Calculated properties

Within r2SCAN, Al2ZnLa3 (P4/mmm) is found to have an energy above hull of 58 meV/atom, a cohesive energy of 3.77 eV/atom, a states at Fermi level of 0.69 per eV per atom, an unenhanced Sommerfeld coefficient of 9.84 mJ/(mol K²) and a density of 5.43 g/cm³.
MoV2Si2 (P4/mbm) was studied in PBEsol+DMFT, where its electronic heat capacity coefficient γ equals 12.020 mJ/(mol K²).